Compound	Space group	Case	Method	Result
SrP8N14	Cmcm	-	DFT (r2SCAN)	highest mode slope 5.0 cm-1/GPa; highest mode Gruneisen parameter 0.41; least Gruneisen parameter of modes from 50 cm-1 -0.5; bulk modulus 132 GPa
Sr (001)/TiAl-ended Ti<sub>3</sub>AlC (111) (antiperovskite structure) interface	-	-	r2SCAN+rVV10	work of separation 1.86 J/m²; work of adhesion (at most twice the metal's surface energy) 0.84 J/m²; contact angle 0 degrees; spacing 2.89 Å
Co3Ni	R-3m	+1.5% biaxial strain in the (0001) plane	DFT (PBEsol)	magnetic moment 1.42 μB per atom
Li<sub>3</sub>AgU<sub>2</sub>Te<sub>6</sub>	#12	-	r2SCAN+rVV10	energy above hull 59 meV/atom; cohesive energy 3.84 eV/atom; density 6.78 g/cm³; formation energy with spin-orbit coupling -0.912 eV/atom